Calculated properties

Q: What does DFT (r2SCAN) give for Rb3ScOF4 in Immm?
A: The net moment is 0.00 μB/formula unit.

Task: estimate the PBEsol+SOC result for VNi6Ge6 in P6/mmm (remark: another spin order may be lower).
Answer: net moment 1.89 μB/formula unit

Task: estimate the DFT (r2SCAN) result for NdCu4Ag in F-43m (remark: 4f moments left out).
Answer: net moment 0.00 μB/formula unit

Task: estimate the DFT (r2SCAN) result for Cs2MnS2 in Ibam (remark: other calculations of this phase find no net moment).
Answer: net moment 5.0 μB/formula unit

Task: estimate the DFT (PBEsol) result for RhNi2Co3 in P4/mmm (remark: another spin order may be lower).
Answer: net moment 7.01 μB/formula unit

Q: What does DFT (r2SCAN) give for Y3Ni in Cmcm?
A: The net moment is 1.18 μB/formula unit.

Q: What does DFT (PBEsol) give for Cu4O3 in I41/amd?
A: The net moment is 0.00 μB/formula unit.

Q: What does DFT (r2SCAN) give for MgS in Pm-3m?
A: The net moment is 0.23 μB/formula unit.

Q: What does DFT (PBE) give for Fe3Co2Mn in P-3m1?
A: The net moment is 12.78 μB/formula unit.

Q: What does r²SCAN+rVV10 give for NaDyS2 in R-3m (remark: 4f moments left out)?
A: The net moment is 0.00 μB/formula unit.

Q: What does r²SCAN+rVV10 give for B3 BeSe?
A: The net moment is 0.00 μB/formula unit.

Task: estimate the r²SCAN+rVV10 result for CaCl2-type CaBr2.
Answer: net moment 0.00 μB/formula unit